First-principles data

1. AlGaSe$_2$ (Cm), at the lattice parameters of AlGaTe$_2$: rVV10 lowest optical phonon at the zone centre (negative if imaginary) 45.90 cm⁻¹
2. Ca$_5$Ga$_2$Sb$_6$ (Pbam), Ge substitutional on Sb, Wyckoff position 4h (0.02, 0.4, 0.5): r2SCAN+rVV10 with HSE06 band edges (remark: further charges may be stable) transition level above valence band (0/-1) 0.16 eV, transition level below conduction band (0/-1) 0.21 eV
3. Li2Ca3NpO6 (C2/m): HSE calculated band gap 3.7 eV
4. ReTa2SeS5 (Cm): r²SCAN net magnetic moment 0.0 μB/atom